DFT results

compound; symmetry; method; signed inversion gap at the HSE06 level (positive if normal, negative if inverted) [eV]; HSE06+SOC band gap [eV]; topological gap (HSE06) [eV]
tetragonal CsHgSb; P4/nmm, No. 129; HSE06 with spin-orbit coupling; 0.29; 0.00; 0.00